Simulation summary

formula & symmetry & theory & change of the gap with temperature near 300 K at a fixed lattice [meV/K] & electronic permittivity in PBEsol & static permittivity in PBEsol & mean energy of the polar phonons in PBEsol [meV] \\
\hline
ThH2Br2 & R-3m & DFT (PBEsol) & -0.751 & 5.4 & 10.0 & 38 \\